Calculated properties

With HSE06 hybrid DFT, we obtain for AgCl8Fe2Tl (R-3) a size of the largest magnetic moment inside any iron atomic sphere of 3.92 Bohr magnetons and a size of the largest magnetic moment inside any chlorine atomic sphere of 0.15 Bohr magnetons.

Calculations on Si2GeSn (Pmm2) with r2SCAN meta-GGA yield a frequency of the lowest Γ-point optical mode (negative values denote imaginary frequencies) of 44.39 1/cm.

With r2SCAN meta-GGA, we obtain for GdIn (P4/mmm) a resistivity–mean free path product along the worst axis of 42.3 ×10⁻¹⁶ Ω m².

Calculations on lanthanum orthotellurate (P212121) with r2SCAN meta-GGA yield an rms displacement of O along the a axis at 298 K of 0.095 angstrom, a √⟨u_b²⟩ of O at 298 K of 0.096 angstrom and an rms thermal displacement of O atoms parallel to c at 298 K of 0.092 angstrom.

Calculations on Ag5Zn2 (C2/c) with r2SCAN meta-GGA yield a cell volume per atom of 16.3 Å³/atom.

With r2SCAN meta-GGA, we obtain for B2LuRhRu2 (Cmmm) a cell volume per atom of 12.8 Å³/atom.

With HSE06+SOC, we obtain for BaAu2SnSeS3 (P1) a Seebeck coefficient along the most conductive principal axis at 900 K without doping of 304 μV/K, an undoped Seebeck coefficient along the second-best conducting direction at 900 K of 65 μV/K and an intrinsic thermopower along the third most conductive direction at 900 K of -470 μV/K.

Calculations on ordered In0.8Al0.2As (Cm) (+1.5% biaxial strain in the (100) plane) with MACE-MPA-0 (machine-learned potential) yield a cell volume per atom of 28.8 Å³/atom.

Calculations on the (110) surface of Ba2MgMoO6 (Fm-3m) (ending in 2 O over Ba2MgMoO2, from the bulk band edges) with HSE06 hybrid DFT yield a surface electron affinity of 3.37 eV.

With r²SCAN+rVV10 with HSE06 band edges, we obtain for Te on Zn's site in ZnTe (F-43m) a (-1/-2) thermodynamic transition level above the valence band edge of 1.50 eV and a (-1/-2) thermodynamic transition level below the conduction band edge of 0.82 eV.

With r²SCAN+rVV10, we obtain for AlCu3Te4 (I-42m) a DOS at E_F with SOC of 0.56 per eV per atom.

Calculations on Cd2Hg2S7SeZn4 (Pm) (+1.5% shear strain between [010] and [001]) with DFT (PBEsol) yield a conduction-band effective mass of 0.09 m0.

With HSE06 hybrid DFT, we obtain for F8FeSb2 (P-1) a calculated bandgap energy of 3.92 eV.

Calculations on F6NaRb2Zn (Fm-3m) with r2SCAN meta-GGA yield a Re ε_r at 633 nm wavelength of 2.3 and an imaginary part of the relative permittivity at 633 nm of 0.03.

With r²SCAN+U, we obtain for FeIrNiO6 (P-31c) a calculated E_g (with SOC) of 0.00 eV.

Calculations on ZrMnB4 (Pbam) with PBEsol+DMFT at 600 K with a fixed double counting, paramagnetic yield an energy gap from paramagnetic DMFT of 0.0 eV, a m*/m_DFT from DMFT of 1.50, a linear specific-heat coefficient γ (DMFT, per f.u.) of 7.4 mJ/(mol K²), a largest instantaneous local magnetic moment along one axis from DMFT of 1.95 Bohr magnetons and a long-lived local magnetic moment (DMFT) of 0.56 Bohr magnetons.

With r²SCAN+rVV10, we obtain for GeRb2Te4U (P2/m) a cell volume per atom of 36.5 Å³/atom.

Calculations on CuFe2Ni3(101) surface (P4/mmm) (12.1 Å film) with DFT (PBEsol) yield a workfunction of 4.52 eV.

With r2SCAN meta-GGA, we obtain for AgCaIn2 (Cmcm) a mean Bader effective charge Q_B of Ca of 1.38 e, a mean Bader effective charge Q_B of Ag of -0.82 e and a mean Bader effective charge Q_B of In of -0.28 e.

With r2SCAN meta-GGA, we obtain for lithium orthoplumbate (Cmcm) (at 300 K) a phononic part of the thermal conductivity for heat flow along the crystallographic a axis of 7.9 W/(m·K), a b-axis lattice thermal conductivity of 6.0 W/(m·K) and a lattice thermal conductivity κ_l in the c direction of 9.9 W/(m·K).

With r2SCAN meta-GGA, we obtain for FeV3 (P4/mmm) a Re ε_r at 633 nm wavelength of -3.8 and an imaginary part of the relative permittivity at 633 nm of 31.

Calculations on Bi5Pt3Sn (P2/m) with r²SCAN+rVV10 yield a g(E_F) of 0.32 per eV per atom.

With r2SCAN meta-GGA, we obtain for Ge5Ir4(104) surface (P-4c2) (Ge-terminated, with Ge and Ge beneath and, on the other side, Ge-terminated, with 2 Ge beneath) a surface energy averaged over both terminations of 1.51 J m-2 and an average isotropic surface stress (positive = tensile) of 0.7 N/m.

With r²SCAN+U, we obtain for BaFe2O5Y (Pmma) a total magnetic moment per atom of 0.00 Bohr magnetons per atom.

Calculations on calcium zirconium selenide (Pnma) with r²SCAN+rVV10 yield an energy above hull (E_hull) of 65 meV/atom, a cohesive energy of 5.07 eV per atom and a density ρ of 4.97 g/cc.

With MACE-MPA-0 (machine-learned potential), we obtain for Ga2MgRh4V (P4/mmm) an E_form of -0.64 eV per atom.

Calculations on sodium hydroselenide (P21/m) with DFT (PBEsol) yield a static dielectric constant ε_0 of 8.6.

With r²SCAN+U, we obtain for BiCu3Ni4O12 (Im-3) a μ_0M_s of 0.25 T and a spin polarization at the Fermi level of 100 %.

With r²SCAN with HSE06 band edges, we obtain for crystalline WAlN2 in contact with HfO2, interfacial oxygen 2 nm⁻² (remark: a learned potential made the glass; doubtful) a Schottky barrier height for holes of 4.16 eV.

With r²SCAN with HSE06 band edges, we obtain for Mg_Cu in CuScSe3Sr (P21/m) (in the growth that favours it most) an energy of formation for net charge +1 with the electron chemical potential at the VBM of 0.29 eV and an energy of formation for net charge 0 with the electron chemical potential at the VBM of 1.56 eV.

Calculations on C2H8CdCl3N (P21/c) with r²SCAN+rVV10 yield an electron effective mass along the b axis of 0.76 m0, an electron effective mass at 17° from [10−1] of 0.97 m0 and an electron effective mass at 4° from [101] of 1.3 m0.

Calculations on Ag2BaMgO8V2 (P-3) with r2SCAN meta-GGA yield an electron polaron coupling constant α of 8.05, a Fröhlich polaron coupling constant for holes of 7.08 and a mean energy of the longitudinal polar phonons of 35 meV.